{"compound": "zinc-blende AlP", "space_group": "F-43m", "method": "HSE06+D3", "net magnetisation [μB per formula unit]": 0.00}
{"compound": "PtScTe", "space_group": "P4/nmm", "method": "r²SCAN+rVV10", "net magnetisation [μB per formula unit]": 0.00}
{"compound": "Nb5B3", "space_group": "Pmc21", "method": "r2SCAN", "net magnetisation [μB per formula unit]": 0.00}
{"compound": "SrCa2ZnN", "space_group": "P4/mmm", "method": "r²SCAN+rVV10", "net magnetisation [μB per formula unit]": 0.00}
{"compound": "Li2O", "space_group": "Pnma", "method": "r2SCAN", "net magnetisation [μB per formula unit]": 0.00}
{"compound": "Tl3I2Br", "space_group": "Cmmm", "method": "r²SCAN+rVV10", "net magnetisation [μB per formula unit]": 0.00}
{"compound": "Hf2MnSi2", "space_group": "C2/m", "method": "r2SCAN", "net magnetisation [μB per formula unit]": 0.00}
{"compound": "Th2UO6", "space_group": "P-3m1", "method": "r²SCAN+U", "remark": "the magnetic order is undecided", "net magnetisation [μB per formula unit]": 2.00}